Computed values

compound & symmetry & functional & result \\
\hline
Ru$_2$Ca$_2$Si$_2$B & No. 12 & r2SCAN & mean Bader basin volume (Ca) 13.4 Å³; mean Bader basin volume (Ru) 22.3 Å³; mean Bader basin volume (Si) 19.9 Å³; mean Bader basin volume (B) 13.2 Å³ \\
ZrTiIr₂Bi₂ & No. 6 & r2SCAN & mean electron mass 0.17 electron masses \\